## Zn4S2SeTe [#115]
PET-OMat-S (machine-learned potential) results
volume of the unit cell (8 atoms): 186.0 Å³
volume per atom: 23.25 Å³

## In3Ag5O4 [#65]
MACE-MPA-0 (machine-learned potential) results
remark: doubtful: it relaxed to a cell whose proportions differ from the given one's by over 8%
volume of the unit cell: 420.5 Å³
number of formula units Z: 2

## Ga3Al2N3P2 [R3m]
HSE06 hybrid DFT results
volume of the unit cell (hexagonal axes): 430.9 Å³
number of atoms in the cell: 30

## dolomite CaMgC2O6 [#148]
DFT (PBE) results
volume of the unit cell (hexagonal axes, Z = 3): 330.9 Å³

## Si6Ge5Sn [P3m1]
PET-OMat-S (machine-learned potential) results
volume of the unit cell (Z = 1): 274.4 Å³

## Ruddlesden-Popper Ba2SnO4 [#139]
r2SCAN meta-GGA results
volume of the unit cell (14 atoms): 230.3 Å³
volume per atom: 16.45 Å³

## trigonal Te
r2SCAN+rVV10 results
volume of the unit cell (3 atoms): 102.8 Å³

## Nb4W5 [#139]
r2SCAN meta-GGA results
volume of the unit cell: 300.4 Å³
number of atoms in the cell: 18

## SnGe7 [#25]
optB88-vdW results
volume of the unit cell: 208.2 Å³
number of formula units Z: 1
volume per atom: 26.02 Å³

## ZnBiBr [#63]
SevenNet-l3i5+D3(BJ) (machine-learned potential) results
remark: doubtful: it relaxed to a cell whose proportions differ from the given one's by over 8%
volume of the unit cell (Z = 4): 372.6 Å³
volume per atom: 31.05 Å³

## ScMn2Ga [#59]
r2SCAN meta-GGA results
volume of the unit cell: 127.9 Å³
number of formula units Z: 2

## FeCo7 [#225]
r2SCAN meta-GGA results
volume of the unit cell: 349.1 Å³
number of atoms in the cell: 32